{"compound": "CsCeSeF2", "space_group": "Cmcm, #63", "method": "r²SCAN+rVV10", "average net Bader charge per Cs atom [e]": 0.89, "average net Bader charge per Ce atom [e]": 2.01, "average net Bader charge per Se atom [e]": -1.29, "average net Bader charge per F atom [e]": -0.80}
{"compound": "KCoP3O9", "space_group": "P-6c2", "method": "r²SCAN+U and HSE06", "largest longitudinal piezoelectric stress constant [C/m²]": 0.05, "maximum longitudinal piezoelectric coefficient d_33* [pC/N]": 0.6, "maximum shear piezoelectric coefficient d [pC/N]": 1.2, "hydrostatic piezoelectric strain coefficient (magnitude) [pC/N]": 0.0, "largest longitudinal piezoelectric voltage constant [mV m/N]": 12.4, "square of the maximum thickness-mode electromechanical coupling factor [%]": 0.0}
{"compound": "K2GeSe3", "space_group": "P-1, #2", "system": "p-type conduction", "method": "HSE06 + spin-orbit coupling", "Seebeck coefficient S at T = 600 K and doping concentration 1e+18 cm⁻³ [uV/K]": 718, "Seebeck coefficient S at T = 600 K and doping concentration 1e+19 cm⁻³ [uV/K]": 520, "Seebeck coefficient S at T = 600 K and doping concentration 1e+20 cm⁻³ [uV/K]": 322, "Seebeck coefficient S at T = 600 K and doping concentration 1e+21 cm⁻³ [uV/K]": 134}
{"compound": "Pb2TeI2", "space_group": "P-3m1, #164", "method": "r²SCAN shifted to the HSE06 gap + spin-orbit coupling", "n_∞": 3.32, "electronic dielectric constant": 11.0, "refractive index at 589 nm": 4.65, "Δn(λ → ∞)": 0.196, "Δn at 589 nm": 0.399, "photon energy hν at the 1 per micron onset of direct absorption [eV]": 1.18}
{"compound": "chalcopyrite CuInTe2", "system": "substitutional Rh impurity at the Cu site, 1 in 8", "method": "hybrid DFT (HSE06)", "remark": "doubtful: it includes the strain energy of another functional's geometry", "substitutional energy [eV]": 1.42}
{"compound": "K2ThBr8", "space_group": "C2/m, #12", "method": "r²SCAN+rVV10", "average electron effective mass [m_0]": 16.00}
{"compound": "Cs2NbSCl5", "space_group": "I4mm, #107", "method": "r²SCAN+rVV10", "basal-plane hole effective mass [m_0]": 4.2, "m_h* along c [m_0]": 1.5}
{"compound": "AlSi6", "space_group": "P-3m1", "method": "DFT (r2SCAN)", "density ρ [g/cm^3]": 2.29, "energy relative to competing phases [meV per atom]": 58, "crystal binding energy relative to isolated atoms [eV atom⁻¹]": 4.46, "Fermi-level density of states [per eV per atom]": 0.06}
{"compound": "Gd2W2O9", "space_group": "P21/c, #14", "method": "DFT (r2SCAN)", "distance between the nearest tungsten and oxygen atoms [Å]": 1.79, "distance between the nearest gadolinium and oxygen atoms [Å]": 2.30}
{"compound": "monoclinic Ga2O3", "system": "defect pair of a substitutional Ti impurity at the Ga site and a substitutional In impurity at the Ga site", "method": "PBE0", "donor level (+1/0) above E_v [eV]": 3.92}
{"compound": "SiAsH", "space_group": "Pm, #6", "method": "r²SCAN+rVV10", "in-plane conduction-band effective mass [m_0]": 0.18, "electron effective mass m_n* (density of states) [m_0]": 0.40, "conduction band effective density of states N_c at 300 K [cm^-3]": 6.5e+18, "energy separation to the next conduction band [eV]": 1.69, "hole effective mass m_h* [m_0]": 0.74, "hole effective mass parallel to the layers [m_0]": 1.1}
{"compound": "Ag2ZrSeTe2", "space_group": "Cmc21, #36", "method": "DFT (r2SCAN)", "remark": "doubtful", "average electron effective mass [m_0]": 0.45}
{"compound": "Hf2V2O9", "space_group": "Cmce, #64", "system": "temperature: 300", "method": "r²SCAN+U", "largest principal value of the r2SCAN+U BTE lattice thermal conductivity tensor at 300 K [W m-1 K-1]": 3.73, "average lattice thermal conductivity of the isotopically pure crystal at 300 K (BTE, r2SCAN+U) [W m-1 K-1]": 3.24, "four-phonon scattering fraction for heat-carrying modes at 300 K from the Boltzmann transport equation with r2SCAN+U [%]": 14.8, "phonon mean free path at 50% cumulative lattice thermal conductivity at 300 K (BTE, r2SCAN+U) [nm]": 17.5, "κ_L along a at 300 K (BTE, r2SCAN+U) [W m-1 K-1]": 3.73, "r2SCAN+U phonon thermal conductivity in the b direction at 300 K from the Boltzmann transport equation [W m-1 K-1]": 3.20}
{"compound": "CaTiRh", "space_group": "P4/nmm", "method": "DFT (r2SCAN)", "distance between the nearest titanium and rhodium atoms [Å]": 2.51, "distance between the nearest calcium and rhodium atoms [Å]": 3.28}
{"compound": "Fm-3m PbSe(100) on Amm2 BaTiO3(100)", "method": "r²SCAN+rVV10 with HSE06 band edges", "valence band offset (PbSe relative to BaTiO3) [eV]": 2.75}
{"compound": "Zr2Pt2Ag", "space_group": "P4/mbm", "method": "DFT (r2SCAN)", "⟨V_Bader⟩(Zr) [Å3]": 13.4, "⟨V_Bader⟩(Pt) [Å3]": 23.6, "⟨V_Bader⟩(Ag) [Å3]": 21.1}
{"compound": "Al17O21N3", "space_group": "P1", "system": "interstitial H", "method": "r²SCAN with HSE06 band edges", "remark": "further charges may be stable", "transition level (+1/-1) above E_v [eV]": 4.07, "transition level (+1/-1) below E_c [eV]": 1.80}
{"compound": "CsTmS2", "space_group": "P63/mmc, #194", "method": "r²SCAN+rVV10", "shear modulus μ [GPa]": 30.2, "Young's modulus (Y) [GPa]": 75.5, "Poisson ratio (ν)": 0.25, "density ρ [g/cm^3]": 5.51, "bulk modulus under hydrostatic loading [GPa]": 50.0, "A^U": 0.05}
{"compound": "CrNiIr2", "space_group": "Pmmm", "method": "DFT (r2SCAN)", "ρλ along the worst axis [×10⁻¹⁶ Ω m²]": 8.62, "spin polarization of the current [%]": -3}
{"compound": "VPd2Ag", "space_group": "P4/mmm, #123", "method": "DFT (LDA)", "Debye temperature from elastic constants [K]": 354.6}
{"compound": "β-ZrNBr", "system": "vacancy on the Br sublattice, in the growth that favours it most", "method": "r²SCAN+rVV10 with HSE06 band edges", "formation energy with the Fermi level at midgap [eV]": 0.44}
{"compound": "Al3BiC3", "space_group": "R-3m, #166", "system": "random substitutional alloy", "method": "DFT (r2SCAN)", "remark": "The cell didn't keep the structure that is given, since its atoms moved up to 1.6 Å from their sites, so its values are those of a distorted form", "E_f [eV atom⁻¹]": 0.36}
{"compound": "Ag2Zr(SeO3)2F2", "space_group": "Cmce", "system": "O vacancy, site 16g at 0.18 0.07 0.49, in equilibrium with the phases into which the crystal would decompose", "method": "r²SCAN with HSE06 band edges", "remark": "further charges may be stable", "formation energy with the Fermi level at midgap [eV]": 2.16}
{"compound": "IrCuC4", "space_group": "Cmmm, #65", "system": "on the lattice of IrCuO4", "method": "hybrid DFT (HSE06)", "computed VBM–CBM gap [eV]": 0.00}